At the DFT (PBEsol) level, K4GaI5 in I4, tetragonal shows a unit cell volume of 823.8 Å³ and a number of formula units Z of 2.
At the r2SCAN+D4 level, P4Se3S3Br6 in R3, rhombohedral shows a cell volume V (hexagonal axes, 48 atoms) of 1591 Å³.